MgNiO2 (P4/mmm), (110) surface, ending in MgNiO2 over MgNiO2 by r2SCAN+U → surface formation energy 1.12 J m⁻²
intermetallic Au2Zn2Al (Pmmn) by r2SCAN → single-crystal elastic constant C44 18.2 GPa, single-crystal elastic constant C55 21.6 GPa, single-crystal elastic constant C66 6.8 GPa
intermetallic Ba2NiZn4 (I4/mmm) by r2SCAN → ε2^inter(3 eV) 11, ε2^inter(5 eV) 3.8
PdGaTeO6 (C2/c) by r2SCAN (remark: without LO-TO splitting) → ω_max(Γ) 697 cm-1
CaYZnIn (P4mm) by r2SCAN → ε2^inter(0.5 eV) 44, ε2^inter(0.75 eV) 27, ε2^inter(1 eV) 19, ε2^inter(1.25 eV) 15, ε2^inter(1.5 eV) 15, ε2^inter(2 eV) 21
potassium copper vanadium bromide KCuVBr5 (C2/c) by r2SCAN + spin-orbit coupling → μ₀M_spin 0.11 T
intermetallic V2Ni2Rh (C2/m) by r2SCAN → bulk modulus B0 222 GPa
strontium iridium gallium silicide SrIr2GaSi (P4/nmm) by r2SCAN → ⟨V_Bader⟩(Sr) 16.3 Å^3, ⟨V_Bader⟩(Ir) 24.2 Å^3, ⟨V_Bader⟩(Ga) 14.1 Å^3, ⟨V_Bader⟩(Si) 11.4 Å^3
Mg14NiBi (P-6m2) by r2SCAN → density of states at the Fermi energy including spin-orbit interaction 0.40 per eV per atom
platinum gold antimonide PtAuSb4 (P2_1/c) by r2SCAN → ΔEf -0.28 eV per atom
strontium chromium molybdenum oxide Sr2CrMoO6 (P2_1/c) by r2SCAN+U → distance to the convex hull 0.0 meV atom⁻¹, mass per unit volume 5.77 g/cm^3
Ba2In4Ga3Bi (P-4m2) by r2SCAN → bandgap calculated with spin–orbit coupling (SOC) 0.00 eV
α-tin(II) sulfide (Pnma), -2% uniaxial strain along [001] by HISS → computed direct gap Eg,dir 1.928 eV; vs measured: unstrained SnS (orthorhombic, Pnma): smallest direct gap 1.3 eV
SrAgAu2Al2 (P-3m1) by r2SCAN → ε2^inter(3 eV) 10, ε2^inter(5 eV) 3.9
Ca3GaO (Pm-3m) by PBEsol → ΔEf -1.43 eV per atom
europium rhodium carbide EuRh3C (Pm-3m) by r2SCAN → real part of the dielectric function at 633 nm 7.4, Im(ε) at 633 nm 26
Zr2Nb4Mn7 (R-3m), (20-25) surface, no spin by PBEsol → E_vac − EF 4.31 eV
wurtzite Si0.5Ge0.5 (P6_3mc), +1.2% shear strain between [11-20] and [0001] by RS-DDH → computed energy band gap 0.86 eV; vs measured: Si0.5Ge0.5 (alloy, amorphous): optical gap 1.43 eV (film, hydrogenated a-Si,Ge:H, about 50 at.% Ge, magnetron sputtered, Tauc plot)
intermetallic Sc3Mg (P6_3/mmc) by r2SCAN → Vzz(Sc) 0.68 ×10²¹ V/m², EFG asymmetry parameter η at the Sc site 0.08, Sc quadrupolar coupling constant CQ (absolute value) 3.61 MHz, highest Sc NQR frequency 0.774 MHz, Vzz(Mg) 0.02 ×10²¹ V/m²
thallium uranium bromide Tl2UBr6 (P-1) by r2SCAN+rVV10 → electron effective mass m* along a direction tilted 16° from the reciprocal axis a* 7.7 m_0, effective electron mass at 15° to the ab-plane normal 8.2 m_0, electron effective mass at 16° from the b axis 17 m_0
FePtO4 (I41md) by Meep, on r2SCAN+U → wire-grid PER at 365 nm 15.2 dB, transmittance of the wire-grid polariser at a wavelength of 365 nm 73 %
intermetallic Ca2NiAu3Al4 (P-4m2) by r2SCAN (remark: metallic, and in good metals electrons carry most of the heat) → Pugh ratio (K/G) 3.59, longitudinal sound velocity vL 4.13 km/s, transverse wave speed cT 1.86 km/s, average acoustic velocity 2.10 km/s, θ_Debye 233 K, κL,min 0.61 W/m-K
calcium aluminum carbide CaAl2C2 (P-3m1) by r2SCAN → modulus of rigidity 117 GPa, E 271 GPa, transverse contraction ratio 0.16, mass per unit volume 3.02 g/cm^3, inverse volume compressibility 132 GPa, universal elastic anisotropy index 0.16
scandium cobalt silicide Sc2Co3Si (P6_3/mmc) by HSE06 (remark: doubtful: it includes the strain energy of another functional's geometry) → ΔEf -0.27 eV per atom
barium manganese ruthenium oxide Ba10MnRu4O20 (I4/mmm) by r2SCAN+U → lattice vibrational free energy at 50 K 48 meV atom⁻¹, lattice vibrational free energy at 100 K 45 meV atom⁻¹, lattice vibrational free energy at 200 K 32 meV atom⁻¹, lattice vibrational free energy at 298 K 10 meV atom⁻¹, lattice vibrational free energy at 600 K -97 meV atom⁻¹, lattice vibrational free energy at 1000 K -298 meV atom⁻¹
Sr6Y2Al4O15 (C2) by r2SCAN → computed energy band gap 4.82 eV
n = 3 Ruddlesden-Popper Ca4Ti3O10 by G0W0 with the Bethe-Salpeter equation (from r2SCAN) → computed Eg^opt (G0W0+BSE) 3.99 eV, lowest G₀W₀-BSE excitation energy at Q = 0 4.03 eV, computed binding energy of the exciton associated with the optical gap 0.39 eV
strontium lanthanum manganese oxide Sr3LaMn2O8 (Amm2) by r2SCAN → volume per atom 13.2 Å³/atom
AgHgSbSe2 (P2_1/m) by r2SCAN+rVV10 → b-axis electron effective mass 0.12 m_0, effective electron mass along c* 1.0 m_0, electron mass parallel to the a-axis 2.1 m_0
Tb3InS6 (Pnnm), (100) surface, ending in S over half a plane of Tb, TbS and 2 S, from the bulk band edges by HSE06 (remark: 4f levels left out) → surface electron affinity (EA) 4.39 eV
CuAgAl2C2O2Cl8 (P1), +0.75% uniaxial strain along [010] by rVV10 → min. optical phonon freq. at Γ (imag. as negative) 26.95 cm-1
rock-salt InSb (Fm-3m), at 1 GPa by MVS → mean density of states in a window of roughly ±0.2 eV centred on EF 0.576 states/eV per atom, mean Fermi velocity ⟨vF⟩ 8.609 10⁵ m/s